{"compound": "MgAuGa", "space_group": "P-62m", "method": "DFT-r2SCAN", "unit cell volume [Å³]": 159.1, "number of atoms in the cell": 9}
{"compound": "Ba2SrNa", "space_group": "Cmmm, orthorhombic", "method": "DFT (LDA)", "unit cell volume [Å³]": 392.7, "number of formula units Z": 2, "volume per atom [Å³]": 49.09}
{"compound": "InBSb2", "space_group": "R3m, rhombohedral", "method": "TPSS", "unit cell volume (hexagonal axes) [Å³]": 317.1, "number of formula units Z": 3}
{"compound": "Ag5PSe6", "space_group": "C2/m, monoclinic", "method": "DFT-r2SCAN", "unit cell volume [Å³]": 495.6, "number of atoms in the cell": 24, "volume per atom [Å³]": 20.65}
{"compound": "HfZrSi2O8", "space_group": "I-4m2, tetragonal", "method": "DFT-PBE", "unit cell volume (24 atoms) [Å³]": 266.0, "volume per atom [Å³]": 11.08}
{"compound": "Cd2OF2", "space_group": "C2/c, monoclinic", "method": "rev-vdW-DF2", "unit cell volume [Å³]": 298.8, "number of atoms in the cell": 20}
{"compound": "Mg4RuZn3", "space_group": "P4/mmm", "method": "DFT-r2SCAN", "unit cell volume (Z = 1) [Å³]": 133.5, "volume per atom [Å³]": 16.68}
{"compound": "ZrRuFeSn", "space_group": "F-43m", "method": "DFT-PBEsol", "unit cell volume [Å³]": 249.3, "number of formula units Z": 4}
{"compound": "lithium metatitanate", "space_group": "Cc, monoclinic", "method": "DFT-PBE", "unit cell volume (24 atoms) [Å³]": 274.1, "volume per atom [Å³]": 11.42}
{"compound": "hexagonal diamond elemental silicon", "method": "MACE-MPA-0 (machine-learned potential)", "unit cell volume [Å³]": 82.26, "number of atoms in the cell": 4}
{"compound": "Eu3Ga4Si2", "space_group": "P-62m, hexagonal", "method": "DFT-r2SCAN", "unit cell volume (9 atoms) [Å³]": 204.1, "volume per atom [Å³]": 22.68}
{"compound": "germanium(IV) oxide", "space_group": "I41/amd, tetragonal", "method": "DFT-PBE", "unit cell volume (12 atoms) [Å³]": 134.8}
{"compound": "SnSi6C7", "space_group": "I-4m2, tetragonal", "method": "PET-OMat-S (machine-learned potential)", "unit cell volume [Å³]": 313.9, "number of formula units Z": 2}
{"compound": "Ca3NSb", "space_group": "Pm-3m, cubic", "method": "DFT (LDA)", "unit cell volume [Å³]": 106.9, "number of formula units Z": 1, "volume per atom [Å³]": 21.38}
{"compound": "barium manganese arsenide", "space_group": "I4/mmm, tetragonal", "method": "DFT-r2SCAN", "unit cell volume [Å³]": 233.7, "number of formula units Z": 2, "volume per atom [Å³]": 23.37}
{"compound": "CaTl2SiSe4", "space_group": "I-42m, tetragonal", "method": "DFT (LDA)", "unit cell volume (16 atoms) [Å³]": 405.1, "volume per atom [Å³]": 25.32}
{"compound": "Ag2CdSiS4", "space_group": "I-42m, tetragonal", "method": "r2SCANh", "unit cell volume (Z = 2) [Å³]": 356.2, "volume per atom [Å³]": 22.26}
{"compound": "As16S17", "space_group": "P1, triclinic", "method": "DFT-r2SCAN", "unit cell volume [Å³]": 944.5, "number of atoms in the cell": 33}
{"compound": "Ni6AgBi", "space_group": "P4/mmm, tetragonal", "method": "DFT-HSE06", "remark": "doubtful", "unit cell volume [Å³]": 106.3, "number of atoms in the cell": 8, "volume per atom [Å³]": 13.29}
{"compound": "Y2ScCu", "space_group": "P4mm, tetragonal", "method": "PET-OMat-S (machine-learned potential)", "unit cell volume [Å³]": 98.85, "number of atoms in the cell": 4}
{"compound": "PbGe", "space_group": "Pmm2, orthorhombic", "method": "PET-OMat-S (machine-learned potential)", "unit cell volume [Å³]": 266.7, "number of atoms in the cell": 8, "volume per atom [Å³]": 33.34}
{"compound": "Fe3Ni", "space_group": "Cmmm, orthorhombic", "method": "PET-OMat-S (machine-learned potential)", "unit cell volume (Z = 2) [Å³]": 91.26, "volume per atom [Å³]": 11.41}
{"compound": "Ba3SrZr2Nb2O12", "space_group": "I4mm, tetragonal", "method": "DFT-PBEsol", "unit cell volume (40 atoms) [Å³]": 557.2, "volume per atom [Å³]": 13.93}
{"compound": "perovskite-type YRh3B", "method": "DFT (LDA)", "unit cell volume (5 atoms) [Å³]": 70.09}